DFT results

LiSrZnF$_{6}$ (space group P312, no. 149), neutral Li self-interstitial (Li$_{i}$), calculated in a cell of 27 atoms by DFT (PBEsol) => near-Fermi-level density of states (DOS, window half-width ≈ 0.4 eV) 0.646 states/eV per atom
K2NpTaO6 (space group Fm-3m) by DFT (r2SCAN) => formation energy relative to the convex hull 33 meV per atom, cohesive energy 6.04 eV per atom, density 6.94 g cm⁻³, formation enthalpy with spin-orbit coupling -2.952 eV per atom
orthorhombic perovskite copper(II) selenite by hybrid DFT (HSE06) => calculated minimum direct band gap 3.54 eV
SrZnO$_{2}$ (strontium zinc oxide) (space group Pnma, no. 62) by DFT (r2SCAN) => implicit (volume expansion) part of the temperature derivative of the energy gap at 300 K -0.20 meV/K, thermal-expansion term of the zero-point band-gap renormalisation -39 meV, ΔE$_{g}$(300 K) from thermal expansion (incl. zero-point) -76 meV
B2 rubidium fluoride by DFT (r2SCAN) => formation energy relative to the convex hull 52 meV per atom, cohesive energy 3.63 eV per atom, density 4.51 g cm⁻³; vs experiment: RbF (Fm-3m): cohesive energy = 171 kcal/mol, or 3.71 eV per atom; RbF (NaCl structure, Fm-3m): density = 3.8665 g/cm³
Se (space group Cmme), at 4.5 GPa by optB88-vdW => near-Fermi-level density of states (DOS, window half-width ≈ 0.4 eV) 0.569 states/eV per atom
B-Ta2O5 (space group C2/c), interstitial Cr by r2SCAN with HSE06 band edges => unpaired electron count at charge 0 0.00
C$_{12}$H$_{18}$N$_{4}$O$_{6}$U (space group P-1, no. 2) by r2SCAN+rVV10 => formation energy relative to the convex hull 161 meV per atom, cohesive energy 4.87 eV per atom, density 2.37 g cm⁻³, formation enthalpy with spin-orbit coupling -0.557 eV per atom